{"compound": "BaSrAl4O8", "space_group": "Imm2", "system": "at 300 K", "method": "r2SCAN", "frequency below which heat is carried in 100 nm grains (50%) [cm-1]": 112, "frequency below which heat is carried in 100 nm grains (90%) [cm-1]": 426}
{"compound": "monoclinic Ta₆S", "system": "at 300 K", "method": "r2SCAN", "frequency below which heat is carried in 100 nm grains (50%) [cm-1]": 67, "frequency below which heat is carried in 100 nm grains (90%) [cm-1]": 178}
{"compound": "Ag₂Ta₄O₁₁", "space_group": "R3̄c, rhombohedral", "system": "at 300 K", "method": "r2SCAN", "frequency below which heat is carried in 100 nm grains (50%) [cm-1]": 96, "frequency below which heat is carried in 100 nm grains (90%) [cm-1]": 424}
{"compound": "Sr8Fe2Ru2O13", "space_group": "C2/m", "system": "at 300 K", "method": "r2SCAN+U", "frequency below which heat is carried in 100 nm grains (50%) [cm-1]": 69, "frequency below which heat is carried in 100 nm grains (90%) [cm-1]": 214}
{"compound": "La2O(CN2)2", "space_group": "C2/c", "system": "at 600 K", "method": "r2SCAN", "frequency below which heat is carried in 100 nm grains (50%) [cm-1]": 58, "frequency below which heat is carried in 100 nm grains (90%) [cm-1]": 159}
{"compound": "HfCoAs", "space_group": "F4̄3m, cubic", "system": "at 600 K", "method": "r2SCAN", "frequency below which heat is carried in 100 nm grains (50%) [cm-1]": 83, "frequency below which heat is carried in 100 nm grains (90%) [cm-1]": 201}
{"compound": "Li4Be3(AsO4)3Cl", "space_group": "P-43n", "system": "at 600 K", "method": "r2SCAN", "frequency below which heat is carried in 100 nm grains (50%) [cm-1]": 68, "frequency below which heat is carried in 100 nm grains (90%) [cm-1]": 138}
{"compound": "InSi23", "space_group": "Pm-3n", "system": "at 300 K", "method": "r2SCAN", "frequency below which heat is carried in 100 nm grains (50%) [cm-1]": 129, "frequency below which heat is carried in 100 nm grains (90%) [cm-1]": 255}
{"compound": "MnGa₂Te₃S", "space_group": "P1, triclinic", "system": "at 300 K", "method": "r2SCAN+rVV10", "frequency below which heat is carried in 100 nm grains (50%) [cm-1]": 40, "frequency below which heat is carried in 100 nm grains (90%) [cm-1]": 77}
{"compound": "LaYSe₃", "space_group": "Pnma, orthorhombic", "system": "at 600 K", "method": "r2SCAN+rVV10", "frequency below which heat is carried in 100 nm grains (50%) [cm-1]": 59, "frequency below which heat is carried in 100 nm grains (90%) [cm-1]": 133}
{"compound": "BaPt(BO₃)₂", "space_group": "R3̄, rhombohedral", "system": "at 600 K", "method": "r2SCAN", "frequency below which heat is carried in 100 nm grains (50%) [cm-1]": 67, "frequency below which heat is carried in 100 nm grains (90%) [cm-1]": 180}
{"compound": "La₂Pt₂O₅", "space_group": "P4₂/m, tetragonal", "system": "at 600 K", "method": "r2SCAN", "frequency below which heat is carried in 100 nm grains (50%) [cm-1]": 68, "frequency below which heat is carried in 100 nm grains (90%) [cm-1]": 165}